Computed values

rhombohedral ZrV(BO3)2 (R-3, no. 148) by r2SCAN => volume of the conventional unit cell (hexagonal axes) 303.6 Å³, number of atoms in the cell 30
trigonal RbFeO6I (P312, no. 149) by PBEsol => volume of the conventional unit cell 138.9 Å³, number of formula units Z 1, volume per atom 15.43 Å³
orthorhombic NaHSe (sodium hydrogen selenide) (Ama2, no. 40) by r2SCAN => unit cell volume 528.2 Å³, number of formula units Z 8, volume per atom 22.01 Å³
monoclinic PtPdGe2 (P2_1/m, no. 11) by PBEsol => unit cell volume 127.8 Å³, number of atoms in the cell 8
monoclinic SrLaMgRuO6 (Pc, no. 7) by r2SCAN => unit-cell volume 245.0 Å³, number of formula units Z 2
tetragonal Co3Pt2Si5 (P4/mmm, no. 123) by PBEsol => unit-cell volume 119.0 Å³, number of formula units Z 1
Ca4PTe2Cl (I4/mmm) by r2SCAN => unit cell volume (Z = 2) 472.0 Å³
rhombohedral ZrNbO4 (R-3m, no. 166) by PBE => volume of the unit cell (hexagonal axes, Z = 3) 196.2 Å³
Pd3P2S8 (P-3m1) by LAK => unit cell volume (Z = 1) 325.0 Å³
rhombohedral MgScAlO4 (R3m, no. 160) by MACE-MPA-0 (machine-learned potential) => unit cell volume (hexagonal axes, 21 atoms) 232.5 Å³, volume per atom 11.07 Å³
triclinic C7H8O2Se (P-1, no. 2) by rVV10 => unit-cell volume (36 atoms) 354.9 Å³
hexagonal CsNaO2 (P6_3/mmc, no. 194) by r²SCANh => unit cell volume 147.4 Å³, number of formula units Z 2